First-principles data

Crystal	Symmetry	Functional	Result
Na2HfCl6	R-3	r2SCAN+rVV10	average on-site force constant of Na 38 N/m; average on-site force constant of Hf 250 N/m; average on-site force constant of Cl 79 N/m
ScPtP	Pnma	r²SCAN	average on-site force constant of Sc 141 N/m; average on-site force constant of Pt 106 N/m; average on-site force constant of P 172 N/m
CsLiBr2	P4/nmm	r2SCAN+rVV10	average on-site force constant of Cs 27 N/m; average on-site force constant of Li 30 N/m; average on-site force constant of Br 37 N/m
BaSrMo2O8	I-4m2	r²SCAN	average on-site force constant of Ba 127 N/m; average on-site force constant of Sr 82 N/m; average on-site force constant of Mo 984 N/m; average on-site force constant of O 247 N/m
MgNiO2	I41/amd	r2SCAN+U	average on-site force constant of Mg 183 N/m; average on-site force constant of Ni 211 N/m; average on-site force constant of O 191 N/m
Sr2FeAl3O8	P21	r2SCAN+U	average on-site force constant of Sr 103 N/m; average on-site force constant of Fe 383 N/m; average on-site force constant of Al 460 N/m; average on-site force constant of O 253 N/m
BaSnF6	R-3	r²SCAN	average on-site force constant of Ba 80 N/m; average on-site force constant of Sn 577 N/m; average on-site force constant of F 126 N/m
AgAuAl2O4	P-6m2	r²SCAN	average on-site force constant of Ag 158 N/m; average on-site force constant of Au 197 N/m; average on-site force constant of Al 301 N/m; average on-site force constant of O 256 N/m